DFT results

With r2SCAN, we obtain for tetragonal In$_{4}$Ga$_{3}$AlP$_{8}$ [P-4m2] a hole mass (harmonic mean over directions) of 0.225 m_e.